Simulation summary

SnCd₂SiP₄ (space group I-4), temperature: 300, mass of: Cd, mass: 200.6 by Boltzmann equation in r²SCAN, with Cd's mass set to 200.6 -> off-diagonal share of the phonon thermal conductivity at 300 K from r2SCAN Boltzmann transport with one atomic species assigned a different mass 0.40 %, four-phonon scattering fraction for heat-carrying modes at 300 K from the Boltzmann transport equation with r2SCAN and an altered atomic mass for one element 12.5 %, κ-weighted median phonon MFP at 300 K with mass substitution on one element (Boltzmann transport, r2SCAN meta-GGA) 444.6 nm, κ_ph,a (300 K, r2SCAN BTE, modified mass for one atomic species) 9.82 W m⁻¹ K⁻¹, phonon thermal conductivity along the b axis at T = 300 K from r²SCAN Boltzmann transport calculations with the mass of one atomic species modified 9.82 W m⁻¹ K⁻¹, lattice thermal conductivity along the c axis at 300 K (BTE, r2SCAN, one element's mass modified) 8.49 W m⁻¹ K⁻¹